* ScW2 (Fd-3m, cubic): r2SCAN meta-GGA ⟨V_Bader⟩(Sc) 11.1 Å^3, ⟨V_Bader⟩(W) 22.0 Å^3
* Sr2AuGa5 (Cmcm, orthorhombic): r2SCAN meta-GGA DOS at the Fermi level (SOC included) 0.36 per eV per atom
* Sm2Ti2O7 (Fd-3m): r2SCAN meta-GGA shear modulus G 107 GPa, modulus of elasticity 272 GPa
* SrAgVO4 (P2_1/m, monoclinic): r2SCAN meta-GGA convex hull distance ΔE_hull 66 meV atom⁻¹, crystal binding energy relative to isolated atoms 5.31 eV/atom, density 4.91 g cm⁻³